Computed values

hexagonal Ta3GaB4 [P-6m2, no. 187]; PBEsol with the coupling to phonons; electronic specific heat coefficient γ: 7.94 mJ/(mol K²)
trigonal LiCaCu2As2 [P-3m1, no. 164]; PBEsol with the coupling to phonons; electronic specific heat coefficient γ: 7.31 mJ/(mol K²)
cubic RhPdBe2 [Fm-3m, no. 225]; PBEsol with the coupling to phonons; electronic specific heat coefficient γ: 2.57 mJ/(mol K²)
tetragonal CaIn5Sn2 [P4/mmm, no. 123]; PBEsol with the coupling to phonons; electronic specific heat coefficient γ: 20.70 mJ/(mol K²)
rhombohedral Ca2N [R-3m, no. 166]; PBEsol with the coupling to phonons; electronic specific heat coefficient γ: 2.33 mJ/(mol K²)
MgHg [Pm-3m]; PBEsol with the coupling to phonons; electronic specific heat coefficient γ: 2.38 mJ/(mol K²)